First-principles data

[DFT-r2SCAN] TlTi5 (No. 155): bulk modulus B0 = 116 GPa